Calculated properties

MnCuSrTe3 in P2_1/m by r2SCAN+rVV10 → density 5.95 g/cm³
InZn3 in Cmcm by DFT (r2SCAN) → density 7.32 g/cm³
melt-quenched amorphous S0.38Ge0.31Te0.31 by r2SCAN+rVV10 (remark: a learned potential made the glass) → density 4.093 g/cm³, Young's modulus 21.573 GPa, mean coordination 2.613, mean bond length 2.415 Å, formation energy -0.133 eV/atom
AlMgCa in Imma by r2SCAN+rVV10 → density 2.10 g/cm³, energy above competing phases 36 meV/atom, cohesive energy 2.81 eV/atom, states at Fermi level 0.55 per eV per atom
melt-quenched amorphous hafnium aluminum silicon zirconium oxynitride (Hf0.5Al0.18Si0.18Zr0.14O0.877N0.689) by r2SCAN+rVV10 (remark: a learned potential made the glass) → density 7.279 g/cm³, Young's modulus 156.114 GPa, mean coordination of the cations 5.387, mean bond length 2.042 Å, formation energy -2.578 eV/atom
CuZn7O8 in P4/mmm by DFT (r2SCAN) → density 6.972 g/cm³, mean distance to the nearest neighbour 2.109 Å, lattice constant a 4.274 Å, lattice constant c 8.466 Å, mean distance from the Zn site to its 6 nearest neighbours 2.131 Å
NiCuAg8 in Cmmm by DFT-PBEsol → density 10.57 g/cm³, mean distance to the nearest neighbour 2.718 Å, mean distance from Cu to its 12 nearest neighbours 2.708 Å, mean distance from Ni to its 12 nearest neighbours 2.708 Å
hexavanadium tridecaoxide in Fmmm by DFT (r2SCAN) → density 3.97 g/cm³, energy above competing phases 11 meV/atom, cohesive energy 6.00 eV/atom, states at Fermi level 0.28 per eV per atom; vs experiment: V6O13 (monoclinic, C2/m): density 3.9 g/cm³
In3Y2N5 in Cmc2_1 by DFT (r2SCAN) → density 6.40 g/cm³, energy above competing phases 85 meV/atom, cohesive energy 4.70 eV/atom
TaRaO3 in Pm-3m by DFT (r2SCAN) → density 10.68 g/cm³, energy above competing phases 59 meV/atom, cohesive energy 6.62 eV/atom, states at Fermi level 0.24 per eV per atom
Li4Mn2As3 in Imm2 by DFT (r2SCAN) → density 3.68 g/cm³, energy above competing phases 43 meV/atom, cohesive energy 3.05 eV/atom, states at Fermi level 0.23 per eV per atom
AlInSc3 in Cmcm by DFT (r2SCAN) → density 4.24 g/cm³
melt-quenched amorphous silicon zirconium aluminum oxynitride (Si0.69Zr0.18Al0.13O0.63N0.87) by r2SCAN+rVV10 (remark: a learned potential made the glass) → density 3.405 g/cm³, Young's modulus 168.207 GPa, mean coordination of the cations 4.372, mean bond length 1.841 Å, formation energy -1.934 eV/atom
TaW3S8 in P-6m2 by rev-vdW-DF2 → density 7.481 g/cm³, mean distance to the nearest neighbour 2.430 Å, lattice constant a 3.207 Å, lattice constant c 24.64 Å, mean distance from the Ta site to its 6 nearest neighbours 2.451 Å
V13Mn2 in P-1 by DFT (r2SCAN) → density 6.65 g/cm³
CuBS2 in P4_12_12 by DFT (r2SCAN) → density 3.89 g/cm³, cohesive energy 4.34 eV/atom
WNi4 in I4/m by DFT (r2SCAN) → density 12.24 g/cm³, mean distance to the nearest neighbour 2.509 Å, lattice constant a 5.684 Å, lattice constant c 3.515 Å, mean distance from the Ni site to its 12 nearest neighbours 2.523 Å; vs experiment: a = 5.74, c = 3.56 Å (D1a)
AlZn2AgO4 in I-42m by DFT (r2SCAN) → density 5.65 g/cm³, energy above competing phases 91 meV/atom, cohesive energy 4.41 eV/atom
Ta4GaTe4Se4 in F-43m by r2SCAN+rVV10 → density 8.31 g/cm³
a-Fe0.57B0.22Ni0.14Si0.07 by DFT (r2SCAN) (remark: a learned potential made the glass) → density 7.196 g/cm³, mean coordination 12.07, mean bond length 2.443 Å, formation energy -0.049 eV/atom
4H-barium germanate by DFT (r2SCAN) → density 6.67 g/cm³, energy above competing phases 100 meV/atom, cohesive energy 5.25 eV/atom; vs experiment: BaGeO3 (hexagonal): density 4.73 g/cm³
AlCo4Sc5 in P4/mmm by DFT (r2SCAN) → density 4.94 g/cm³
NdZr3Ta2 in P4/nmm by DFT (r2SCAN) → density 9.29 g/cm³, energy above competing phases 71 meV/atom, states at Fermi level 1.41 per eV per atom
Sb2B3N3TeI in R32 by r2SCAN+rVV10 → density 4.46 g/cm³, energy above competing phases 31 meV/atom, cohesive energy 5.18 eV/atom
Al17O21N3 in P1 by DFT (r2SCAN) → density 3.70 g/cm³, energy above competing phases 52 meV/atom, cohesive energy 6.31 eV/atom
wurtzite ZnS in P63mc by r2SCAN+rVV10 → density 4.18 g/cm³, energy above competing phases -568 meV/atom, cohesive energy 3.34 eV/atom; vs experiment: density 4.09 g/cm³ (wurtzite 2H, X-ray density); ZnS (phase not stated): cohesive energy 602 kJ/mol (heats of formation)
Ru4Y11Gd4CaI20 in P1 by DFT (r2SCAN) → density 5.40 g/cm³, cohesive energy 4.10 eV/atom
K4Sc14Se21 in C2/m by DFT (LDA) → density 4.36 g/cm³, energy above competing phases 33 meV/atom, states at Fermi level 0.26 per eV per atom
amorphous Fe64B26Ta10 by DFT (r2SCAN) (remark: a learned potential made the glass) → density 8.79 g/cm³
GaAuZn2Se4 in I-42m by DFT (r2SCAN) → density 6.28 g/cm³, energy above competing phases 62 meV/atom, cohesive energy 3.03 eV/atom
InMg6NaO8 in Fm-3m by r2SCANh → density 4.28 g/cm³, energy above competing phases 78 meV/atom
GaIn3Sr in I4mm by DFT (r2SCAN) → density 6.20 g/cm³, energy above competing phases 8 meV/atom, cohesive energy 2.78 eV/atom, states at Fermi level 0.19 per eV per atom